Simulation summary

Within r2SCAN+rVV10, clinopyroxene MgGeO3 in C2/c is found to have a lattice thermal conductivity in its best direction at 300 K by the Boltzmann equation in r2SCAN of 19.51 W/(m K).
Sn₂GeSi₅ in Cmm2, no. 35 was studied in r2SCAN meta-GGA, where its lattice constant a equals 8.094 Å, its lattice constant b equals 8.115 Å, its lattice constant c equals 5.784 Å, its density equals 3.938 g/cm³ and its mean distance to the nearest neighbour equals 2.447 Å.
When GaN (P63mc) is measured, the defect level above the valence band is 1.8 eV (for Mn, acceptor ionization energy) and the defect level below the conduction band is 1.9 eV (film, for Mn, acceptor, optical threshold, approximate, optical absorption). A Mn substitutional on Ga (Mn_Ga) in wurtzite gallium mononitride in P6₃mc, no. 186 was studied in r2SCAN with HSE06 band edges, where its transition level above valence band (+1/0) equals 1.35 eV, its transition level below conduction band (+1/0) equals 1.84 eV, its transition level above valence band (0/-1) equals 1.95 eV and its transition level below conduction band (0/-1) equals 1.24 eV.
Mn2Ru5 in C2/c was studied in r2SCAN meta-GGA, where its volume equals 13.4 Å³/atom.
Within HSE06 hybrid DFT, LaCuSe₂ in P6₃/mmc, no. 194 is found to have an onset of strong absorption (10 per μm) of 3.631 eV, a reflectance at 589 nm of 15.76 %, a refractive index at 589 nm of 2.317, an extinction coefficient at 589 nm of 0.000, a refractive index at 193 nm of 2.003 and an extinction coefficient at 193 nm of 1.468.
LaTiAsO2 in Cmcm was studied in HSE06 + SOC, where its undoped conductivity over relaxation time (a, 300 K) equals 1.2 ×10¹⁸ per Ω m s, its undoped conductivity over relaxation time (a, 600 K) equals 4.6 ×10¹⁸ per Ω m s, its undoped conductivity over relaxation time (a, 900 K) equals 9.6 ×10¹⁸ per Ω m s, its undoped conductivity over relaxation time (b, 300 K) equals 0.043 ×10¹⁸ per Ω m s, its undoped conductivity over relaxation time (b, 600 K) equals 0.13 ×10¹⁸ per Ω m s and its undoped conductivity over relaxation time (b, 900 K) equals 0.22 ×10¹⁸ per Ω m s.
Within r2SCAN meta-GGA, Ta₄NiAs in I422, no. 97 is found to have a volume of 16.0 Å³/atom.
Within r2SCAN+U, ZnCrVO4 in Imma is found to have a net moment of 0.14 μB/atom.
Within r2SCAN meta-GGA, Mo9NiSi6 in I-42m is found to have a colour CIELAB (L*) of 80, a colour CIELAB (a*) of 2, a colour CIELAB (b*) of 5 and a colour CIELAB (C*) of 5.
Within r2SCAN + SOC, Ag2InAlSe4 in I-4 (remark: The undoped crystal's own electrons and holes change the coefficient by 10 μV/K or more up to 10¹⁸ per cm³ at 900 K, and the second set's often at heavier doping and lower temperature too. Those values hang on the gap, and on giving electrons and holes the same relaxation time. r2SCAN usually makes a gap too narrow. HSE06 gives these bands a gap of 1.57 eV) is found to have a undoped conductivity over relaxation time (600 K) of 0.00024 ×10¹⁸ per Ω m s and a undoped conductivity over relaxation time (900 K) of 0.014 ×10¹⁸ per Ω m s.
Ag₆Au₅Ga in Immm, no. 71 was studied in r2SCAN meta-GGA, where its mean interband ε2 from 800 to 2500 nm equals 24.
Within r2SCAN+rVV10, Te-Sb-Se glass (36 at.% Sb and 26 at.% Se, balance Te) (remark: a learned potential made the glass) is found to have an electronic dielectric constant of 15.9 and a static dielectric constant of 43.3.